Sr3GeO (Imma)
functional: r2SCAN+rVV10 shifted to the HSE06 gap
refractive index along the a axis at 589 nm: 3.38
refractive index at 589 nm for light polarized along b: 3.45
refractive index along the c axis at 589 nm: 3.43

chalcopyrite zinc germanium phosphide (I-42d)
functional: r2SCAN shifted to the HSE06 gap
ordinary index no at 589 nm (E ⊥ c): 3.59
refractive index along the c axis at 589 nm: 3.64
observed: refractive index = 3.0788 (single crystal, at 10000 nm, in the basal plane), refractive index = 3.158 (along c, n_infinity, electronic long-wavelength limit)

SrMg2BiSb (P3m1)
functional: r2SCAN shifted to the HSE06 gap+SOC
ordinary index no at 589 nm (E ⊥ c): 4.02
refractive index along the c axis at 589 nm: 4.16

CuAuSe2S2 (P21/m)
functional: r2SCAN shifted to the HSE06 gap
real part of the refractive index at 589 nm with the electric field 47° off the a axis: 3.49
refractive index at 589 nm for light polarized along b: 4.95
refractive index (589 nm, 41° from c): 4.92

Cs2Cd2SnTe4 (C2/m)
functional: r2SCAN+rVV10 shifted to the HSE06 gap
refractive index (589 nm, 8° from c): 3.02
refractive index at 589 nm for light polarized along b: 3.25
refractive index nearly perpendicular to (100) at a wavelength of 589 nm: 3.39

Cs2CdCl3F (Immm)
functional: r2SCAN+rVV10 shifted to the HSE06 gap
refractive index along the a axis at 589 nm: 1.66
refractive index at 589 nm for light polarized along b: 1.71
refractive index along the c axis at 589 nm: 1.71

Tl2PbRuF8 (P2/m)
functional: r2SCAN shifted to the HSE06 gap
real part of the refractive index at 589 nm with the electric field 36° off the a axis: 1.78
refractive index at 589 nm for light polarized along b: 1.86
refractive index (589 nm, 41° from c): 1.91

Rb6AlP3 (P21/m)
functional: r2SCAN+rVV10 shifted to the HSE06 gap
refractive index at 589 nm for light polarized along b: 2.59
refractive index (589 nm, 4° from c): 2.90
refractive index nearly perpendicular to (100) at a wavelength of 589 nm: 3.15